According to r²SCAN+rVV10, C10H10Cl2N6O2Zn (P2_1/m, No. 11) has a magnitude of the O quadrupole coupling constant of 8.51 MHz and a highest NQR transition frequency for O of 2.46 MHz.
At the r²SCAN+rVV10 level, CsBiMgTe3 (P2_1/m, No. 11) shows a magnitude of the Bi quadrupole coupling constant of 93.7 MHz, a highest NQR transition frequency for Bi of 15.6 MHz, a principal EFG component Vzz at the Mg site of -0.48 ×10²¹ V/m², a ηQ(Mg) of 0.94, a magnitude of the Mg quadrupole coupling constant of 2.31 MHz and a highest NQR transition frequency for Mg of 0.617 MHz.
At the r²SCAN+rVV10 level, CsRbPtTe2 (Imm2, No. 44) shows a magnitude of the Rb quadrupole coupling constant of 11.2 MHz, a highest NQR transition frequency for Rb of 6.17 MHz, a principal EFG component Vzz at the Te site of -33.7 ×10²¹ V/m² and a ηQ(Te) of 0.31.
According to r2SCAN, Mg2Ni3Rh (R-3m, No. 166) has a magnitude of the Ni quadrupole coupling constant of 4.29 MHz, a highest NQR transition frequency for Ni of 2.47 MHz, a principal EFG component Vzz at the Rh site of -4.38 ×10²¹ V/m² and a ηQ(Rh) of 0.00.
At the r²SCAN+rVV10 level, Ba4Pt2CuZn (P-6m2, No. 187) shows a magnitude of the Zn quadrupole coupling constant of 25.8 MHz and a highest NQR transition frequency for Zn of 7.75 MHz.
According to r2SCAN, NiGaS2 (R3m, No. 160) has a magnitude of the Ga quadrupole coupling constant of 25.2 MHz and a highest NQR transition frequency for Ga of 12.6 MHz.
At the r2SCAN level, Mn2Al (I4/mmm) shows a magnitude of the Al quadrupole coupling constant of 1.85 MHz and a highest NQR transition frequency for Al of 0.556 MHz.
At the r2SCAN level, Sc2Mg2Tc (I4/mmm, No. 139) shows a magnitude of the Mg quadrupole coupling constant of 1.55 MHz, a highest NQR transition frequency for Mg of 0.465 MHz, a principal EFG component Vzz at the Tc site of 9.91 ×10²¹ V/m², a ηQ(Tc) of 0.00, a magnitude of the Tc quadrupole coupling constant of 30.9 MHz and a highest NQR transition frequency for Tc of 5.15 MHz.
At the r²SCAN+rVV10 level, RbLiPbCl4 (P2_1/m, No. 11) shows a magnitude of the Li quadrupole coupling constant of 0.028 MHz, a highest NQR transition frequency for Li of 0.014 MHz, a principal EFG component Vzz at the Pb site of 15.3 ×10²¹ V/m² and a ηQ(Pb) of 0.43.
At the r2SCAN level, NiIrCuGa (Pmmm, No. 47) shows a magnitude of the Cu quadrupole coupling constant of 12.8 MHz, a highest NQR transition frequency for Cu of 6.94 MHz, a principal EFG component Vzz at the Ga site of 4.92 ×10²¹ V/m², a ηQ(Ga) of 0.08, a magnitude of the Ga quadrupole coupling constant of 20.4 MHz and a highest NQR transition frequency for Ga of 10.2 MHz.
At the r2SCAN level, TaNb2Se4 (C2/m) shows a magnitude of the Nb quadrupole coupling constant of 10.8 MHz and a highest NQR transition frequency for Nb of 1.69 MHz.
According to r2SCAN, Ti2TaNi2Al5 (P4/mbm, No. 127) has a magnitude of the Ta quadrupole coupling constant of 403 MHz, a highest NQR transition frequency for Ta of 86.3 MHz, a principal EFG component Vzz at the Ni site of -3.10 ×10²¹ V/m², a ηQ(Ni) of 0.39, a magnitude of the Ni quadrupole coupling constant of 12.1 MHz and a highest NQR transition frequency for Ni of 6.22 MHz.